orthorhombic nitrosyl fluoroborate ((NO)(BF4)) (No. 62)
functional: BSE on r²SCAN
O K-edge linear dichroism: 12.94 Mb
Bethe-Salpeter exciton binding energy E_b of the first O 1s absorption peak: 7.6 eV